Formula  Space group  System  Theory  Remark  Formation enthalpy [eV atom⁻¹]  experiment
MgLi$_2$Sb  Fm$\bar{3}$m  -  DFT (r2SCAN)  -  -0.42  -
Bi$_6$Mn$_2$Sr$_9$O$_2$  P4mm  -  DFT (r2SCAN)  -  -1.33  -
VZrC$_2$  P4/mmm  -  MS2  doubtful: it includes the strain energy of another functional's geometry  -0.47  -
Li2HgGeTe4  I-4  -  r2SCAN+rVV10  -  -0.49  -
Cu$_2$KSe$_2$  I4/mmm  -  r2SCAN+rVV10  -  -0.64  -
WB$_3$P$_5$  P6$_3$mc  no spin  DFT (r2SCAN)  -  -0.43  -
B4P4N4Se3  Cm  -  DFT (r2SCAN)  -  -0.76  -
Heusler LiNi2Ge  Fm-3m  -  DFT (r2SCAN)  -  -0.32  -
TiNa$_2$Se$_3$  C2/m  -  r2SCAN+rVV10  -  -1.35  -
FeMnSiO$_4$  Imma  -  r2SCAN+U  -  -2.33  -
SrLiP  P6$_3$/mmc  -  DFT-PBE  -  -1.01  -
Sr2ScO3F  I4mm  -  DFT (r2SCAN)  -  -3.56  -
chalcopyrite InAgSe$_2$  -  -  DFT (LDA)  doubtful: it includes the strain energy of another functional's geometry  -0.32  formation enthalpy = -241.8 kJ/mol, or -0.6265 eV/atom
AlAgNi  I4mm  -  PET-OMat-S (machine-learned potential)  -  -0.24  -
Pd$_2$CaP$_2$  I4/mmm  -  DFT-PBEsol  -  -0.92  -
Ho$_4$Ba$_3$O$_9$  R32  -  DFT (r2SCAN)  -  -3.50  -
HgNaAs  P6$_3$/mmc  -  DFT (r2SCAN)  -  -0.33  -
ThNBr  P4/nmm  -  DFT (r2SCAN)  -  -2.24  -
IrRu  P4/mmm  -  MACE-MPA-0 (machine-learned potential)  -  -0.02  -
FeCuF$_6$  R$\bar{3}$  -  r2SCANh  -  -2.25  -
Sn$_3$Zr$_5$N  P6$_3$/mcm  -  DFT (r2SCAN)  -  -0.95  -
CdCaBrF$_3$  R3m  -  DFT (r2SCAN)  -  -2.95  -
Mn$_2$Na$_7$Cl$_9$F$_2$  Immm  -  r2SCAN+U  -  -2.11  -
Pd$_3$Te$_2$  R32  -  DFT (r2SCAN)  -  -0.40  -